Computed values

PBEsol+DMFT gives Co5Ni4 (I4/mmm) an electronic specific-heat coefficient γ of 195.93 mJ/(mol K²).
r2SCAN predicts that HfNiGe2 (P4/nmm) has an energy above the ground-state hull of 90 meV atom⁻¹, a cohesive energy per atom of 5.21 eV per atom, a total DOS at the Fermi energy of 0.53 per eV per atom, a γ_bare of 4.96 mJ/(mol K²), a theoretical density of 10.06 g/cm³ and a spin-orbit-corrected formation energy per atom of -0.511 eV per atom.
PBEsol+DMFT gives TiTaAlC (P-3m1) an electronic specific-heat coefficient γ of 2.476 mJ/(mol K²).
r2SCAN predicts that BaRh6Si4 (P-6m2) has an energy above the ground-state hull of 35 meV atom⁻¹, a cohesive energy per atom of 5.68 eV per atom, a total DOS at the Fermi energy of 0.32 per eV per atom, a γ_bare of 8.2 mJ/(mol K²) and a theoretical density of 8.67 g/cm³.